Computed values

Q: What does HSE06 hybrid DFT give for a Bi2O2Se(1 0 0) slab (C2/c, no. 15) (Bi-terminated, with O beneath, from the bulk band edges)?
A: The conduction band minimum below the vacuum level is 3.05 eV.